DFT results

crystal & space group & functional & longest center-to-vertex distance in the Ti coordination polyhedron [Å] \\
\hline
CsUTiTe5 & Pmma & DFT (PBEsol) & 3.033 \\